DFT results

Compound  Space group  Functional  Result
Hf-Ga-Al compound HfGaAl  Imma, #74  r2SCAN  Ga–Al nearest-neighbor distance 2.61 Å; first-neighbor distance r(Ga–Ga) 2.61 Å; Hf–Al nearest-neighbor distance 3.03 Å
Sn3Se4Te2  P3m1, #156  optB88-vdW  density of states within about 0.2 eV of the Fermi energy 0.309 states/eV per atom